Simulation summary

When AgCdGaSe3 in Cm is calculated with DFT-HSE06, the unit-cell volume (12 atoms) is 317.8 Å³ and the volume per atom is 26.49 Å³.